{"formula": "Zr2Cu", "sg": "I4/mmm", "case": "(001) surface, ending in half a plane of Cu over Zr", "xc": "r2SCAN", "surface energy [J/m²]": 1.77}
{"formula": "Ba4IrAuI2", "sg": "P2/m", "xc": "r²SCAN+rVV10", "electrons per atom (filled shells, Ba 5p)": 6.0, "band centre from the Fermi level (filled shells, Ba 5p) [eV]": -14.12, "electrons per atom (filled shells, Ir 5d)": 8.9, "band centre from the Fermi level (filled shells, Ir 5d) [eV]": -1.73, "electrons per atom (filled shells, Au 5d)": 9.8, "band centre from the Fermi level (filled shells, Au 5d) [eV]": -4.94}